First-principles data

1. ScSbSe3 (C2/c): G0W0@r2SCAN (with r2SCAN's spin-orbit coupling added) computed G0W0+SOC direct band gap 1.68 eV, computed E_g,dir − E_g (G0W0+SOC) 0.04 eV
2. NaLiCa4Sb2O2 (P2/m): G0W0@r2SCAN (with r2SCAN's spin-orbit coupling added) computed G0W0+SOC direct band gap 2.19 eV, computed E_g,dir − E_g (G0W0+SOC) 0.00 eV
3. AgGa3As2Se2 (P-4m2): G0W0@r2SCAN (with r2SCAN's spin-orbit coupling added) computed G0W0+SOC direct band gap 0.90 eV, computed E_g,dir − E_g (G0W0+SOC) 0.00 eV
4. NaNbO2 (P63/mmc): G0W0@r2SCAN (with r2SCAN's spin-orbit coupling added) computed G0W0+SOC direct band gap 2.39 eV, computed E_g,dir − E_g (G0W0+SOC) 0.07 eV
5. MgCd2Se3 (Imm2): G0W0@r2SCAN (with r2SCAN's spin-orbit coupling added) computed G0W0+SOC direct band gap 2.49 eV, computed E_g,dir − E_g (G0W0+SOC) 0.00 eV
6. CdSb-type ZnAs: G0W0@r2SCAN (with r2SCAN's spin-orbit coupling added) computed G0W0+SOC direct band gap 1.32 eV, computed E_g,dir − E_g (G0W0+SOC) 0.45 eV
7. Ga4GeSb2Te (I-4): G0W0@r2SCAN (with r2SCAN's spin-orbit coupling added) computed G0W0+SOC direct band gap 0.68 eV, computed E_g,dir − E_g (G0W0+SOC) 0.00 eV
8. arsenopyrite-type RuSbTe: G0W0@r2SCAN (with r2SCAN's spin-orbit coupling added) computed G0W0+SOC direct band gap 1.07 eV, computed E_g,dir − E_g (G0W0+SOC) 0.15 eV
9. BaRh2Si9 (C2/c): G0W0@r2SCAN (with r2SCAN's spin-orbit coupling added) computed G0W0+SOC direct band gap 0.53 eV, computed E_g,dir − E_g (G0W0+SOC) 0.17 eV
10. BaIn2Sb4 (Pnma): G0W0@r2SCAN (with r2SCAN's spin-orbit coupling added) computed G0W0+SOC direct band gap 0.59 eV, computed E_g,dir − E_g (G0W0+SOC) 0.06 eV
11. Y2O2(O2) (P21/c): G0W0@r2SCAN (with r2SCAN's spin-orbit coupling added) computed G0W0+SOC direct band gap 5.96 eV, computed E_g,dir − E_g (G0W0+SOC) 0.19 eV